DFT results

At the r²SCAN+rVV10 level, In2 Mo3 S6 W3 in P-6, #174 shows a net moment of 0.0 μB/atom.

At the DFT-r2SCAN level, Al1 Ir1 Pa1 in P-62m, #189 shows a states at the Fermi level of 0.49 per eV per atom.

According to BLYP, P substituting for Se in antifluorite Na2Se in Fm-3m (1 in 8) has a net spin moment of the cell of 1 μB and a largest spin moment on one atom of 0.684 μB.

At the r²SCAN+rVV10 level, Ba2 Bi4 Cd1 Li3 in P-4m2, #115 shows a permittivity at 633 nm (ε1) of 9.0 and a permittivity at 633 nm (ε2) of 7.3.

At the rev-vdW-DF2 level, C12H12S4 in P21/c, #14 (at 1 GPa) shows a computed band gap of 1.3 eV.

According to r²SCAN with HSE06 band edges, a sulfur monovacancy in Hg1 Mg4 S5 in R3m, #160 (site 3a at 0 0 0.95) (remark: further charges may be stable) has a transition level above valence band (+2/0) of 0.55 eV, a transition level below conduction band (+2/0) of 1.73 eV, a transition level above valence band (0/-2) of 1.99 eV and a transition level below conduction band (0/-2) of 0.29 eV.

According to DFT-r2SCAN, Cr3Se3S in Cm has a nearest neighbours (Cr–S) of 2.40 Å and a nearest neighbours (Cr–Se) of 2.49 Å.

At the DFT-r2SCAN level, In1 Pt2 Zn1 in I4/mmm, #139 shows a quadrupole coupling size (In) of 119 MHz and a highest NQR line (In) of 19.8 MHz.